Calculated properties

## orthorhombic Lu₄S₃O₄ (space group Amm2, orthorhombic), lattice parameters set to Y₄S₃O₄ values
DFT (PBEsol) results
lowest optical phonon frequency at Γ (imaginary shown as negative): 64.13 cm-1
one-third of the trace of the high-frequency dielectric tensor: 6.701
zero-frequency electronic refractive index (directional average): 2.589

## trigonal PbCdSe₂ (space group P3m1, trigonal), at 8 GPa
hybrid DFT (HSE06) results
remark: doubtful
effective mass of electrons: 0.74 m₀